DFT results

Ca2TiVO6 [C2/m] by r2SCAN+U -> electron DOS mass m_de 1.9 m0, effective DOS N_c (T = 300 K) 6.5e+19 cm^-3, separation between the lowest conduction band and the next one of the same spin 0.12 eV, hole effective mass m_p* 7.0 m0, m*_DOS,h 17 m0, N_V (300 K) 1.7e+21 cm^-3
C32H26O8 [P-1, #2] by r2SCAN+rVV10 -> nearest-neighbour H–O distance 1.00 Å, nearest-neighbour C–H distance 1.08 Å, nearest-neighbour C–O distance 1.23 Å, d_NN(C–C) 1.37 Å
Ti3Ru3GeSi2 [P-62m, #189] by PBEsol -> minimum optical phonon frequency ω_min at the Γ point (imaginary modes negative) 70.61 cm^-1
Hg2Cd2S3Se [P4/mmm, #123] by MACE-MPA-0 (machine-learned potential) -> ΔH_f -0.2 eV per atom
Ag2SI4 [I4/m, #87] by r2SCAN+D3(BJ)-ATM -> minimum optical phonon frequency ω_min at the Γ point (imaginary modes negative) 32.55 cm^-1, relative permittivity ε_r (electronic contribution, averaged over directions) 7.112, directionally averaged long-wavelength refractive index 2.667
MnCu8Ga2 [C2/m, #12] by r2SCAN -> nearest-neighbour Cu–Ga distance 2.48 Å, d_NN(Cu–Cu) 2.55 Å, nearest-neighbour Mn–Cu distance 2.55 Å
P-4m2 Ga2AsP(001) [zincblende (100)] on Cmc21 SrBi2Ta2O9(100) by r2SCAN+rVV10 -> shortest distance across the interface 1.87 Å
La10Bi8O27 [P1, #1] by r2SCAN -> energy above hull (E_hull) 3 meV/atom, cohesive energy (E_coh) 5.65 eV per atom, ρ 7.10 g cm⁻³, formation energy with SOC -2.595 eV per atom
Mg4ZnS3Se2 [R3m, #160], +1% equibiaxial strain in (0001) by LDA+U -> calculated band gap 2.4 eV
Cr(110)–Sc2Si2O7(110) interface by r2SCAN+rVV10 -> interfacial distance 1.79 Å
FrKCl2(11-20) [R-3m, #166], d_slab = 11.7 Å by HSE06 -> calculated band gap 5.1 eV
Mg4InGaAs2N8 [Pm, #6] by PBEsol -> minimum optical phonon frequency ω_min at the Γ point (imaginary modes negative) 107.8 cm^-1, relative permittivity ε_r (electronic contribution, averaged over directions) 5.316, directionally averaged long-wavelength refractive index 2.306
Ba2AlV2F11 [P32] by r2SCAN+U -> energy above hull (E_hull) 44 meV/atom, ρ 4.57 g cm⁻³
SrVNO2 [Ima2] by PET-OMAD-S (machine-learned potential) (remark: doubtful: it relaxed to a cell whose proportions differ from the given one's by over 8%) -> cell volume per atom 11 Å³ per atom
monoclinic Ga2O3 by evGW0 from r2SCAN -> lowest direct quasiparticle bandgap at the evGW₀ level 5.21 eV [observed: smallest direct gap = 4.9 eV (β, ARPES)]
film of TiAlN2(001) [P4/mmm] [rock salt (100)] on Pb2ZrTiO6(110) [I4mm] [perovskite (100)] by r2SCAN+rVV10 -> shortest distance across the interface 2.00 Å, interface dipole Δ -1.40 eV
TbYSi2O7 [C2, #5] by r2SCAN shifted to the HSE06 gap -> index of refraction at 589 nm for light polarized 3° from the c-axis 1.69, index of refraction for b-polarized light (589 nm) 1.74, index of refraction at 589 nm approximately perpendicular to the bc-plane 1.75
Y3ZnC [Pm-3m, #221] by r2SCAN -> ħω_p 2.00 eV, v_F,rms 2.93 ×10⁵ m/s, figure of merit ρ_0λ 38.6 ×10⁻¹⁶ Ω m², degree of spin polarization of the current -89 %
film of MoC(10-10) [P-6m2] on CaCN2(01-12) [R-3m] by r2SCAN+rVV10 (remark: this method failed a lab check: work of separation) -> ideal work of separation 0.85 J/m²
NaCaB5O6(OH)6·5H2O [P-1, #2] by r2SCAN -> incompressibility 39 GPa
CaFe2(P2O7)2(001) [P-1, #2], terminated by a half-occupied layer of CaFe, with O beneath, from the bulk band edges by HSE06 -> E_vac − E_CBM 4.0 eV
MgSeO4 [Pnma], interstitial O, in equilibrium with the phases into which the crystal would decompose by r2SCAN with HSE06 band edges -> formation energy with the Fermi level at midgap 2.66 eV
Ta3ZnN [Cmcm, #63] by PBEsol -> ΔH_f -0.6 eV per atom
CdHg2In3Sb3Se3 [Cm, #8] by MACE-MPA-0 (machine-learned potential) -> minimum optical phonon frequency ω_min at the Γ point (imaginary modes negative) 22.72 cm^-1
Ta5WMn4 [P4/mmm] by HISS -> calculated band gap 0.0 eV
Fe4CoAl2 [R-3m] by r2SCAN+DMFT at 600 K with a fixed double counting, paramagnetic, with an assumed rate for phonons -> DMFT resistivity at 600 K 163 μΩ·cm, thermoelectric power calculated within DMFT at 600 K -9.9 μV/K
bilayer with GeSe on top of ZrS3 by r2SCAN+rVV10 with HSE06 band edges (remark: unreliable, as it has next to no gap) -> electron barrier from ZrS3 into GeSe 1.42 eV
wurtz-stannite Cu2CdSiSe4, electron carriers by HSE06 + spin-orbit coupling -> Seebeck coefficient (1e+18 cm⁻³ doping, 900 K) -395 μV/K, Seebeck coefficient (1e+19 cm⁻³ doping, 900 K) -207 μV/K, Seebeck coefficient (1e+20 cm⁻³ doping, 900 K) -77 μV/K
Ta5Ga2Ge [I4/mcm, #140] by r2SCAN -> DOS at E_F with SOC 0.44 per eV per atom
Zr3Sn2Se8 [C2/m], Sb on Sn's site, in the growth that favours it most by r2SCAN+rVV10 with HSE06 band edges -> formation energy with the Fermi level at midgap 0.42 eV
kotulskite (PdTe) by PBEsol -> modulus of elasticity in shear 23 GPa, E 65 GPa
TiNbMnFe [P4mm] by r2SCAN -> Fe-site V_zz -1.00 ×10²¹ V/m², Fe quadrupolar asymmetry parameter η_Q 0.00